Simulation summary

1. Sr2Co5B4 (space group Fmmm, orthorhombic): r²SCAN Bader volume averaged over Sr sites 15.6 Å³, Bader volume averaged over Co sites 12.2 Å³, Bader volume averaged over B sites 9.8 Å³
2. Mg5InAl (space group P4/mmm): r²SCAN Bader volume averaged over Mg sites 12.4 Å³, Bader volume averaged over In sites 48.4 Å³, Bader volume averaged over Al sites 51.7 Å³